First-principles data

With CHGNet 0.3.0 (machine-learned potential), we obtain for CrP (chromium phosphide) (I4_1md, no. 109) a unit cell volume (8 atoms) of 99.82 Å³. With GGA-PBEsol, we obtain for face-centered cubic hafnium a volume of the conventional unit cell (4 atoms) of 85.92 Å³.